DFT results

r2SCAN gives Pd2AuIn4Ga2 [C2/m] a calculated density of 9.06 g/cm^3, an E$_{hull}$ (compound itself excluded from the hull) of 44 meV atom⁻¹, a crystal binding energy relative to isolated atoms of 3.37 eV per atom and a DOS(E$_{F}$) of 0.29 per eV per atom.

r2SCAN predicts that Ba1 Ru3 Sn6 [Cmcm] has a calculated density of 8.00 g/cm^3, an E$_{hull}$ (compound itself excluded from the hull) of -4 meV atom⁻¹, a crystal binding energy relative to isolated atoms of 4.36 eV per atom and a DOS(E$_{F}$) of 0.41 per eV per atom.

r2SCAN predicts that O1 Pm1 Sb1 Zn1 [P4/nmm] has a calculated density of 7.06 g/cm^3 and an E$_{hull}$ (compound itself excluded from the hull) of -34 meV atom⁻¹.

r2SCAN gives Hf2 Li1 Re1 [Fm$\bar{3}$m] a calculated density of 13.06 g/cm^3, an E$_{hull}$ (compound itself excluded from the hull) of 10 meV atom⁻¹ and a DOS(E$_{F}$) of 0.71 per eV per atom.

r2SCAN predicts that As4 Ca2 F2 Fe4 K1 [I4/mmm] has a calculated density of 4.73 g/cm^3, an E$_{hull}$ (compound itself excluded from the hull) of 5 meV atom⁻¹, a crystal binding energy relative to isolated atoms of 4.21 eV per atom and a DOS(E$_{F}$) of 0.41 per eV per atom.

r2SCAN predicts that Ag1 Lu1 Se2 [R$\bar{3}$m] has a calculated density of 7.43 g/cm^3, an E$_{hull}$ (compound itself excluded from the hull) of 24 meV atom⁻¹ and a crystal binding energy relative to isolated atoms of 4.39 eV per atom. When Ag1 Lu1 Se2 (orthorhombic, AgErSe2 type, P212121) is measured, the density is 7.64 g/cm³ (X-ray density).

r2SCAN gives Ca3Si2B12 [Cmmm] a calculated density of 2.55 g/cm^3, an E$_{hull}$ (compound itself excluded from the hull) of 6 meV atom⁻¹, a crystal binding energy relative to isolated atoms of 5.75 eV per atom and a DOS(E$_{F}$) of 0.10 per eV per atom.

r2SCAN+rVV10 gives Ba1 Li2 Se4 Si1 [I$\bar{4}$2m] a calculated density of 4.14 g/cm^3, an E$_{hull}$ (compound itself excluded from the hull) of -32 meV atom⁻¹ and a crystal binding energy relative to isolated atoms of 4.06 eV per atom. In experiments on it, the density is 4.16 g/cm³ (tetragonal, calculated from X-ray cell).

PBE gives B4 Ir4 Sr1 [P4$_{2}$/n] a calculated density of 12.58 g/cm^3, an E$_{hull}$ (compound itself excluded from the hull) of -20 meV atom⁻¹, a crystal binding energy relative to isolated atoms of 6.68 eV per atom and a DOS(E$_{F}$) of 0.55 per eV per atom.

r2SCAN gives Mo3 Pu2 Si4 [P2$_{1}$/c] a calculated density of 9.69 g/cm^3, an E$_{hull}$ (compound itself excluded from the hull) of -28 meV atom⁻¹, a crystal binding energy relative to isolated atoms of 5.23 eV per atom and a DOS(E$_{F}$) of 0.78 per eV per atom.

r2SCAN+rVV10 predicts that O2 Pb1 Sn1 [Pc] has a calculated density of 7.72 g/cm^3, an E$_{hull}$ (compound itself excluded from the hull) of 114 meV atom⁻¹ and a crystal binding energy relative to isolated atoms of 4.42 eV per atom.

r2SCAN+rVV10 gives Cu3 K3 S1 Se2 [Cmcm] a calculated density of 4.04 g/cm^3 and a crystal binding energy relative to isolated atoms of 3.44 eV per atom.